We ran DFT (r2SCAN) on Tc3O8 (#51) and found that its largest atomic moment is 0.36 μB, its magnetisation is 0.00 T and its size of the spin polarisation at Fermi level is 2 %.

We ran DFT (r2SCAN) on CaMnSb3 (#57) and found that its largest atomic moment is 3.80 μB, its magnetisation is 0.00 T, its size of the spin polarisation at Fermi level is 0.00 % and its lead of parallel spins over the best other order is -29 meV per magnetic atom.

When Fe2MoO6 (#176) is calculated with r2SCAN+U, the largest atomic moment is 3.87 μB, the magnetisation is 0.00 T and the lead of parallel spins over the best other order is -198 meV per magnetic atom.

When Fe4Ti3O12 (#1) is calculated with r2SCAN+U, the largest atomic moment is 3.78 μB, the magnetisation is 0.00 T and the lead of parallel spins over the best other order is -199 meV per magnetic atom.

When orthorhombic CuGeO3 (Pmma) is calculated with DFT (r2SCAN), the largest atomic moment is 0.69 μB, the magnetisation is 0.00 T and the lead of parallel spins over the best other order is -26.3 meV per magnetic atom.

When FeRuO4 (#14) is calculated with DFT (r2SCAN), the largest atomic moment is 3.61 μB, the magnetisation is 0.00 T and the lead of parallel spins over the best other order is -36 meV per magnetic atom.

We ran r2SCAN+U+rVV10 on FeWO4Cl (#129) and found that its largest atomic moment is 3.94 μB, its magnetisation is 0.00 T and its lead of parallel spins over the best other order is -32 meV per magnetic atom.

When FePt5Ga2 (Cmmm) is calculated with DFT (r2SCAN), the largest atomic moment is 3.35 μB, the magnetisation is 0.00 T, the size of the spin polarisation at Fermi level is 0.00 % and the lead of parallel spins over the best other order is -7 meV per magnetic atom.